Calculated properties

Calculations on monoclinic PrSc3(BO3)4(001) (top layer O, then O and B, from the bulk band edges) with HSE (remark: 4f levels left out) yield a surface ionization energy of 7.99 eV. Calculations on an isolated sheet of Te2Se in R3m (2 layers) with HSE06+D3(BJ) (remark: doubtful) yield a surface ionization energy of 5.96 eV.